Calculated properties

We ran r2SCAN meta-GGA on Y2ScMg in P4/mmm and found that its C_abs/V of a small sphere in water (400–700 nm) is 21 μm²/μm³ and its C_abs/V of a small sphere in water (700–1350 nm) is 7.8 μm²/μm³.
When Fe2MnGe in F-43m is calculated with r2SCAN meta-GGA, the C_abs/V of a small sphere in water (400–700 nm) is 16 μm²/μm³ and the C_abs/V of a small sphere in water (700–1350 nm) is 7.9 μm²/μm³.
We ran r2SCAN meta-GGA on LaTa₂O₆ in C2/m and found that its C_abs/V of a small sphere in water (400–700 nm) is 5.9 μm²/μm³ and its C_abs/V of a small sphere in water (700–1350 nm) is 18 μm²/μm³.
When CaCu₈Sn₃ in P3m1 is calculated with r2SCAN meta-GGA, the C_abs/V of a small sphere in water (400–700 nm) is 14 μm²/μm³ and the C_abs/V of a small sphere in water (700–1350 nm) is 2.7 μm²/μm³.
We ran r2SCAN meta-GGA on D019 MgCd₃ and found that its C_abs/V of a small sphere in water (400–700 nm) is 4.9 μm²/μm³ and its C_abs/V of a small sphere in water (700–1350 nm) is 1.2 μm²/μm³.
When LaYSb in I4/mmm is calculated with r2SCAN+rVV10, the C_abs/V of a small sphere in water (400–700 nm) is 19 μm²/μm³ and the C_abs/V of a small sphere in water (700–1350 nm) is 6.9 μm²/μm³.
We ran r2SCAN meta-GGA on Sc₃Nb₂C₄ in C2/m and found that its C_abs/V of a small sphere in water (400–700 nm) is 15 μm²/μm³ and its C_abs/V of a small sphere in water (700–1350 nm) is 6.6 μm²/μm³.
When Y3PdAl3Si2 in P-62m is calculated with r2SCAN meta-GGA, the C_abs/V of a small sphere in water (400–700 nm) is 11 μm²/μm³ and the C_abs/V of a small sphere in water (700–1350 nm) is 4.3 μm²/μm³.
We ran r2SCAN meta-GGA on KLi₄Cu₃F₁₂ in Im3̄ and found that its C_abs/V of a small sphere in water (400–700 nm) is 2.3 μm²/μm³ and its C_abs/V of a small sphere in water (700–1350 nm) is 0.51 μm²/μm³.
We ran r2SCAN meta-GGA on Sc₂HfRh₃Si₃ in Amm2 and found that its C_abs/V of a small sphere in water (400–700 nm) is 13 μm²/μm³ and its C_abs/V of a small sphere in water (700–1350 nm) is 5.6 μm²/μm³.
When Cu₂Ga in Pnma is calculated with r2SCAN meta-GGA, the C_abs/V of a small sphere in water (400–700 nm) is 19 μm²/μm³ and the C_abs/V of a small sphere in water (700–1350 nm) is 2.9 μm²/μm³.
We ran r2SCAN meta-GGA on Sr2AgAu4Ge3 in P-4m2 and found that its C_abs/V of a small sphere in water (400–700 nm) is 21 μm²/μm³ and its C_abs/V of a small sphere in water (700–1350 nm) is 7.6 μm²/μm³.
When La₂Ir₃GaAl₄ in P4̄m2 is calculated with r2SCAN meta-GGA, the C_abs/V of a small sphere in water (400–700 nm) is 16 μm²/μm³ and the C_abs/V of a small sphere in water (700–1350 nm) is 5.7 μm²/μm³.
We ran r2SCAN meta-GGA on Sr₃Au₄Zn₇ in C2/m and found that its C_abs/V of a small sphere in water (400–700 nm) is 21 μm²/μm³ and its C_abs/V of a small sphere in water (700–1350 nm) is 3.9 μm²/μm³.
We ran r2SCAN+rVV10 on AuGeTe₃ in C2/m and found that its C_abs/V of a small sphere in water (400–700 nm) is 15 μm²/μm³ and its C_abs/V of a small sphere in water (700–1350 nm) is 4.9 μm²/μm³.
We ran r2SCAN+rVV10 on Y6Te3SeS2 in C2/m and found that its C_abs/V of a small sphere in water (400–700 nm) is 29 μm²/μm³ and its C_abs/V of a small sphere in water (700–1350 nm) is 8.4 μm²/μm³.